Simulation summary

Calculations on 1T-TiSe2 in P-3m1 (at 4 GPa, started as octahedral (1T)) with GAM (remark: doubtful: it includes the strain energy of another functional's geometry) yield a H − H(R-3m) of -24.36 meV/atom.